First-principles data

C16H16N4O4 [P-1] was studied in r2SCAN+rVV10, where its mean electron effective mass equals 3.50 electron masses.
Within r2SCAN+U, Li2Fe3(P2O7)2 [P21/c] is found to have a field gradient Vzz (Li) of 0.24 ×10²¹ V/m², a field gradient's asymmetry (Li) of 0.66, a quadrupole coupling size (Li) of 0.232 MHz and a highest NQR line (Li) of 0.124 MHz.
ScNiPdZn [F-43m] was studied in r²SCAN, where its volume equals 15 Å³ per atom.
Within r²SCAN, Lu2PdAg [P4/mmm] (remark: doubtful) is found to have a lowest optical phonon at the zone centre (negative if imaginary) of 67.26 cm⁻¹.
SrCrOsO6 [P312] was studied in r²SCAN, where its mean electron effective mass equals 1.20 electron masses.
ErCrO4 [I4122] was studied in r2SCAN+U, where its nearest neighbours (Cr–O) equals 1.69 Å and its nearest neighbours (Er–O) equals 2.27 Å.
Within r²SCAN, PdAlCrO6 [P42nm] (at 600 K) is found to have a median free path (heat carriers) of 36 nm, a median speed (heat carriers) of 4.5 km/s and a median lifetime (heat carriers) of 5.8 ps.
Within HSE06, WRu3N4 [P3m1] (on the lattice of WMo3N4) is found to have a calculated band gap of 0.0 eV.
GeSi2Te5 [P21/c] was studied in HSE06+D3, where its volume equals 29 Å³ per atom.
filled skutterudite LaFe4Sb12 was studied in r²SCAN, where its formation energy equals -0.1 eV per atom.
Within r2SCAN+SOC, SnP2Se3S3 [R3] (remark: The undoped crystal's own electrons and holes change the coefficient by 10 μV/K or more up to 10¹⁸ per cm³ at 900 K, and the second set's often at heavier doping and lower temperature too. Those values hang on the gap, and on giving electrons and holes the same relaxation time. r2SCAN usually makes a gap too narrow. HSE06 gives these bands a gap of 1.51 eV) is found to have a undoped Seebeck coefficient (600 K) of -251 μV/K and a undoped Seebeck coefficient (900 K) of -118 μV/K.
LuBi3O6 [R3] was studied in r²SCAN, where its net magnetic moment equals 0.0 μB per atom.
Rb4MnBr6 [R-3c] was studied in r2SCAN+U+rVV10, where its energy above hull equals 0.0 meV/atom and its density equals 3.78 g/cm³.
Within r²SCAN, WCr4Pt [F-43m] is found to have a calculated band gap with spin-orbit coupling of 0.00 eV.
FrYS2 [P63/mmc] was studied in PET-MAD-S 1.6+D3(BJ) (machine-learned potential), where its bulk modulus equals 43 GPa.
Within r2SCAN+rVV10, Li4InBr5 [P3m1] is found to have a nearest neighbours (Li–Br) of 2.49 Å and a nearest neighbours (In–Br) of 3.04 Å.
Ba2La2ZnW2O12 [R-3] was studied in r²SCAN, where its vibrational free energy (50 K) equals 57 meV/atom, its vibrational free energy (100 K) equals 55 meV/atom, its vibrational free energy (200 K) equals 42 meV/atom, its vibrational free energy (298 K) equals 21 meV/atom, its vibrational free energy (600 K) equals -81 meV/atom and its vibrational free energy (1000 K) equals -273 meV/atom.
MgFe11O18 [P1] was studied in r2SCAN+U, where its field gradient Vzz (Mg) equals 1.09 ×10²¹ V/m², its field gradient's asymmetry (Mg) equals 0.65, its quadrupole coupling size (Mg) equals 5.22 MHz and its highest NQR line (Mg) equals 1.47 MHz.
Within r²SCAN, LaPd2Sb2 [I4/mmm] is found to have a mean Bader charge (La) of 1.58 e, a mean Bader charge (Pd) of -0.57 e and a mean Bader charge (Sb) of -0.22 e.
Fm-3m TiN(100) on F-43m GaP(110) was studied in r2SCAN+rVV10 (remark: this method failed a lab check: work of separation), where its work of separation equals 0.90 J/m².
Within HSE06, a (110)-oriented Hf3Cu surface [P4/mmm] (4.4 Å film) is found to have a work function of 4.0 eV.
Within r2SCAN+U shifted to the HSE06 gap, double perovskite Ca2FeTaO6 is found to have a refractive index at 589 nm (at 5° from c) of 2.16, a refractive index at 589 nm (nearly perpendicular to the bc plane) of 2.17 and a refractive index at 589 nm (along b) of 2.17.
Within SevenNet-0 (machine-learned potential), Pb3Ge2O7 [R-3c] is found to have a bulk modulus of 20 GPa.
In the lab, BeBr2 (orthorhombic, Ibam) shows a density of 3.47 g/cm³. BeBr2 [Pbcm] was studied in rev-vdW-DF2, where its density equals 3.78 g/cm³ and its energy above competing phases equals 26 meV/atom.